Computed values

CdHgTe₂ [R3m, rhombohedral] was studied in r2SCAN+rVV10, where its mass-specific heat capacity at 300 K equals 0.172 J/g·K.
rutile GeO2 [P42/mnm] was studied in r2SCAN, where its mass-specific heat capacity at 300 K equals 0.489 J/g·K.